We ran r²SCAN+rVV10 on trigonal ScCuS<sub>2</sub> (space group P3m1) and found that its volume of the unit cell (4 atoms) is 71.64 Å³. When B20 AlPt (space group P2<sub>1</sub>3) is calculated with MACE-MPA-0 (machine-learned potential), the volume of the unit cell is 117.3 Å³, the number of atoms in the cell is 8 and the volume per atom is 14.66 Å³. When monoclinic Ta<sub>3</sub>Zr<sub>2</sub>Si<sub>4</sub> (space group P2<sub>1</sub>/c) is calculated with r²SCAN+rVV10, the volume of the unit cell (18 atoms) is 295.2 Å³ and the volume per atom is 16.40 Å³. When Sr2Cu2Zn (space group C2/m) is calculated with DFT-LDA, the volume of the unit cell (10 atoms) is 216.8 Å³. We ran GGA-PBEsol on orthorhombic TlKTe (space group Pnma) and found that its volume of the unit cell (Z = 4) is 430.3 Å³ and its volume per atom is 35.86 Å³. We ran HSE06+D3(BJ) on rhombohedral PbLu<sub>2</sub>Cl<sub>2</sub> (space group R-3m) and found that its volume of the unit cell (hexagonal axes) is 398.4 Å³ and its number of formula units Z is 3. We ran GGA-PBE on monoclinic Si<sub>3</sub>N<sub>2</sub>P<sub>2</sub> (space group Pm) and found that its volume of the unit cell (14 atoms) is 191.6 Å³. When hexagonal sodium disulfide (space group P6<sub>3</sub>/mmc) is calculated with DFT-LDA, the volume of the unit cell is 100.9 Å³ and the number of atoms in the cell is 4. We ran PBE0-1/3 on full-Heusler AuBa<sub>2</sub>Sb and found that its volume of the unit cell is 566.0 Å³ and its number of atoms in the cell is 16. When rhombohedral Cs<sub>2</sub>TeN<sub>2</sub> (space group R-3m) is calculated with HSE06 hybrid DFT, the volume of the unit cell (hexagonal axes) is 558.8 Å³, the number of atoms in the cell is 15 and the volume per atom is 37.25 Å³. When AuCu3-type In<sub>3</sub>Y is calculated with r2SCAN meta-GGA, the volume of the unit cell is 98.39 Å³ and the number of formula units Z is 1. When PClF4 (space group Cmcm) is calculated with r²SCAN+D4, the volume of the unit cell (Z = 4) is 396.2 Å³ and the volume per atom is 16.51 Å³.